Simulation summary

silver thioarsenate [I-42m], (001) facet, outermost layer half a layer of Ag, subsurface 2 S, from the bulk band edges | HSE06 hybrid DFT | surface ionization energy 5.8 eV